Computed values

- Sc6PSe5 in C2/m, No. 12: r2SCAN Sc 3d PDOS per atom integrated over occupied states 1.9, occupied Sc 3d band center relative to the Fermi level -3.13 eV, P 3p PDOS per atom integrated over occupied states 4.0, occupied P 3p band center relative to the Fermi level -3.89 eV, Se 4p PDOS per atom integrated over occupied states 4.8, occupied Se 4p band center relative to the Fermi level -4.90 eV
- Ti4GaSi7 in I-4m2, No. 119: r2SCAN Ti 3d PDOS per atom integrated over occupied states 3.2, occupied Ti 3d band center relative to the Fermi level -2.22 eV, Ga 4s PDOS per atom integrated over occupied states 1.1, occupied Ga 4s band center relative to the Fermi level -7.01 eV, Ga 4p PDOS per atom integrated over occupied states 2.3, occupied Ga 4p band center relative to the Fermi level -4.48 eV